| compound | space group | theory | result |
|---|---|---|---|
| RbYSnCl6 | P312 | r2SCAN+rVV10 | electron mass m* in the basal (ab) plane 2.7 mₑ; electron effective mass along c 3.1 mₑ |
| NaYP2S6 | P-1 | r²SCAN | electron m* at 40° relative to the a–b plane normal 0.74 mₑ; me* at 7° from the (100) plane normal 1.5 mₑ; electron effective mass at 41° from the b axis 2.0 mₑ |
| RaBi2F8 | C2/m | r²SCAN | me* (⊥ ab) 0.57 mₑ; electron effective mass along [010] 1.7 mₑ; conduction-band effective mass along a 3.5 mₑ |
| Cs2Cu2AuI6 | C2/m | r2SCAN+rVV10 | electron effective mass along [010] 0.25 mₑ; electron m* at 17° relative to the a–b plane normal 8.5 mₑ; electron effective mass along a direction 17° from [100] 39 mₑ |